Computed values

When YPtSb in Pnma is calculated with r²SCAN, the E_hull is 158 meV per atom, the E_coh is 5.31 eV per atom, the DOS(E_F) is 0.24 per eV per atom, the bare linear specific-heat coefficient γ_b is 1.74 mJ/(mol K²), the volumetric mass density is 10.24 g/cc and the formation energy per atom including spin-orbit coupling is -1.178 eV per atom.
We ran r²SCAN on cubic Ga₃FeY in Pm3̄m, #221 and found that its E_hull is 100 meV per atom, its E_coh is 3.87 eV per atom, its DOS(E_F) is 0.43 per eV per atom, its bare linear specific-heat coefficient γ_b is 5.10 mJ/(mol K²) and its volumetric mass density is 6.82 g/cc.